Calculated properties

The N–Zn complex (NO–ZnSn) in rutile O2Sn was studied in hybrid DFT (HSE06), where its binding energy (positive if they attract) (N_O(+2) + Zn_Sn(0) → N_O–Zn_Sn(+2)) equals 5.33 eV, its binding energy (positive if they attract) (N_O(0) + Zn_Sn(0) → N_O–Zn_Sn(0)) equals 2.25 eV and its binding energy (positive if they attract) (N_O(0) + Zn_Sn(-2) → N_O–Zn_Sn(-2)) equals -0.01 eV.
The C–vacancy complex (CN–VN) in N2OSi2 (Cmc21) was studied in DFT (r2SCAN) (remark: C_N–v_N can rearrange into a lower defect; v_N(+3) can rearrange into a lower defect; v_N can rearrange into a lower defect), where its binding energy (positive if they attract) (C_N(0) + v_N(+3) → C_N–v_N(+3)) equals 0.29 eV.